{"compound": "quartz-structured SiO₂(0001) with a Mo(110) overlayer", "method": "r²SCAN+rVV10", "remark": "this method failed a lab check: a work of adhesion's change between two substrates", "ideal work of separation (W_sep) [J/m^2]": 0.31, "interfacial work of adhesion (bounded above by 2γ of the metal) [J/m^2]": 0.31, "Young's contact angle [degrees]": 155}